DFT results

formula & symmetry & method & distance between the nearest tantalum and iron atoms [Å] & distance between the nearest tantalum and tungsten atoms [Å] \\
\hline
Ta5W4Fe & P4/mmm, No. 123 & r²SCAN & 2.72 & 2.77 \\